Calculations on CsCl-type RuAl with r2SCAN meta-GGA yield a cell volume of 26.52 Å³ and a number of formula units Z of 1.
With GGA-PBEsol, we obtain for Mg2SiO4 (Fd-3m) a cell volume (Z = 8) of 527.0 Å³ and a volume per atom of 9.410 Å³.